Simulation summary

Mn2Pd4ZnGa (space group Cmmm, no. 65); DFT-PBE; volume of the unit cell: 235.5 Å³; number of formula units Z: 2
cesium metavanadate (space group Pbcm, no. 57); r2SCAN+rVV10; unit cell volume: 373.0 Å³; number of formula units Z: 4
Sc2Pt2SnTe (space group I-42d, no. 122); DFT-PBE; unit cell volume (24 atoms): 529.7 Å³
BeCdSe2 (space group P-4m2, no. 115); r2SCAN+D4; unit cell volume (Z = 1): 88.89 Å³